| Formula | Symmetry | System | Method | Remark | Highest-frequency Γ mode without LO–TO splitting [1/cm] |
|---|---|---|---|---|---|
| Cu2ZnI4 | I-42m | - | r²SCAN | without LO-TO splitting | 171 |
| Mg<sub>2</sub>Hg<sub>2</sub>S<sub>3</sub>Te | Cmmm | - | PET-OMat-S (machine-learned potential) | without LO-TO splitting | 218 |
| MgTaI<sub>4</sub> (magnesium tantalum iodide) | R-3m | - | rVV10 | without LO-TO splitting | 293 |
| Mg4AlSe5 | I4/mmm | - | PET-OMAD-S (machine-learned potential) | without LO-TO splitting | 253 |
| Sr<sub>4</sub>OI<sub>6</sub> | P6<sub>3</sub>mc | - | r2SCAN+rVV10 | without LO-TO splitting | 342 |
| Ag<sub>2</sub>SiTe<sub>3</sub> | Cmc2<sub>1</sub> | - | r2SCAN+rVV10 | without LO-TO splitting | 371 |
| intermetallic MnCo<sub>2</sub>Ga<sub>3</sub> | P4/mmm | - | r²SCAN | without LO-TO splitting | 249 |
| TlLuS<sub>2</sub> (thallium lutetium sulfide) | R-3m | - | r²SCAN | without LO-TO splitting | 283 |
| Ag<sub>3</sub>In<sub>2</sub>(PO<sub>4</sub>)<sub>3</sub> | C2/c | - | r²SCAN | without LO-TO splitting | 1132 |
| intermetallic Mg<sub>2</sub>ScPd<sub>2</sub> | C2/m | - | HSE12 | without LO-TO splitting | 277 |
| GeBi<sub>4</sub>Te<sub>7</sub> | P-3m1 | uniaxial [11-20] strain of -0.8% | GFN1-xTB (tight binding) | without LO-TO splitting | 195 |
| intermetallic V<sub>2</sub>PdCu | P4/mmm | - | AM05 | without LO-TO splitting | 268 |
| AuIn<sub>3</sub>As<sub>2</sub>Te<sub>2</sub> | P-4m2 | under 6 GPa pressure | GGA-PBEsol | without LO-TO splitting | 239 |
| CdZnSeTe | I212121 | at 4 GPa | Stillinger-Weber (force field) | without LO-TO splitting | 317 |
| Ta<sub>2</sub>Pt<sub>3</sub>Se<sub>8</sub> (tantalum platinum selenide) | Pbam | - | r²SCAN | without LO-TO splitting | 262 |
| intermetallic MgCuAl<sub>4</sub> | C2/m | - | MACE-MPA-0 (machine-learned potential) | without LO-TO splitting | 301 |
| Ag<sub>3</sub>AsO<sub>4</sub> | P-43n | biaxial ε<sub>∥</sub> = +3%, (001) plane | GGA-PBEsol | without LO-TO splitting | 726 |
| Al<sub>5</sub>N<sub>4</sub>Sb | R3m | - | PET-MAD-S 1.6 (machine-learned potential) | without LO-TO splitting | 824 |
| intermetallic Nb<sub>2</sub>Ru | P4/mmm | - | HSE | without LO-TO splitting | 264 |
| SrB<sub>2</sub>O<sub>4</sub> | R-3c | - | r2SCAN+rVV10 | without LO-TO splitting | 1547 |
| Ti<sub>3</sub>AlC<sub>4</sub> (titanium aluminum carbide) | Pm-3m | - | r²SCAN | without LO-TO splitting | 613 |
| Al<sub>2</sub>VF<sub>9</sub> (aluminum vanadium fluoride) | P-3m1 | - | r2SCAN+U | without LO-TO splitting | 751 |
| BeHg<sub>3</sub>TeS<sub>3</sub> | R3m | uniaxial [1-100] strain of -2.4% | GGA-PBEsol | without LO-TO splitting | 517 |
| SrNi<sub>2</sub>V<sub>2</sub>O<sub>8</sub> (strontium nickel vanadium oxide) | I4<sub>1</sub>cd | - | r2SCAN+U | without LO-TO splitting | 934 |
| W2N | P63/mmc | - | HSE | without LO-TO splitting | 604 |
| CuAu-ordered CuAlSe2 | P-4m2 | - | r²SCAN | without LO-TO splitting | 391 |
| SrCa2Zn2 | Cmmm | - | MACE-MPA-0 (machine-learned potential) | without LO-TO splitting | 156 |
| intermetallic TaPt<sub>5</sub> | C2/m | +3% biaxial strain in (001), no Poisson relaxation | r²SCAN | without LO-TO splitting | 157 |
| CaYMo<sub>2</sub>O<sub>8</sub> (calcium yttrium molybdenum oxide) | I-4 | - | r2SCAN+U | without LO-TO splitting | 881 |
| intermetallic ZrAu<sub>2</sub>Al | P6<sub>3</sub>/mmc | - | MACE-MPA-0 (machine-learned potential) | without LO-TO splitting | 264 |
| orthorhombic Ti-Cr-Ru-Ir compound TiCrRu₅Ir | Amm2 | under 16 GPa pressure | PET-OMat-S (machine-learned potential) | without LO-TO splitting | 266 |
| Cs<sub>2</sub>Cd<sub>2</sub>SnTe<sub>4</sub> (cesium cadmium tin telluride) | C2/m | - | GGA-PBEsol | without LO-TO splitting | 159 |